Within MS2, alpha-MnTe [P6_3/mmc, hexagonal] is found to have a net moment of 0.00 μB/formula unit.